With optB88-vdW, we obtain for NiAs-type SnCu (P6₃/mmc) a unit cell volume of 81.91 Å³, a number of atoms in the cell of 4 and a volume per atom of 20.48 Å³. With DFT (PBE), we obtain for LiCrO₂ (C2/m) a unit cell volume (Z = 2) of 70.68 Å³. Calculations on NbRuSi (F4̄3m) with PET-OMAD-S (machine-learned potential) yield a unit cell volume of 200.0 Å³, a number of formula units Z of 4 and a volume per atom of 16.67 Å³. With r2SCAN meta-GGA, we obtain for LiGaH₄ (I4̄) a unit cell volume (Z = 2) of 169.2 Å³. Calculations on AgNiSn (F4̄3m) with PET-OMat-S (machine-learned potential) yield a unit cell volume (12 atoms) of 224.9 Å³. With r2SCAN meta-GGA, we obtain for ZnAlAsS (I212121) a unit cell volume of 341.0 Å³ and a number of formula units Z of 4. Calculations on InCl₃ (C2/m) with PBE+D3 yield a unit cell volume (Z = 4) of 433.3 Å³ and a volume per atom of 27.08 Å³. Calculations on NbSCl₂ (C2) with r²SCAN+D3(BJ) yield a unit cell volume of 371.0 Å³ and a number of formula units Z of 4. With r2SCAN meta-GGA, we obtain for Ti₃NiPd₂Ge₂Si (Amm2) a unit cell volume of 263.6 Å³ and a number of atoms in the cell of 18. Calculations on SiP (P63/mmc) with r2SCAN meta-GGA yield a unit cell volume (8 atoms) of 172.0 Å³ and a volume per atom of 21.50 Å³. With r2SCAN meta-GGA, we obtain for Bi₂Ti₄O₁₁ (C2/m) a unit cell volume of 414.8 Å³, a number of formula units Z of 2 and a volume per atom of 12.20 Å³. With r2SCAN meta-GGA, we obtain for NdPt₂B (P6₂22) a unit cell volume (12 atoms) of 205.9 Å³ and a volume per atom of 17.16 Å³.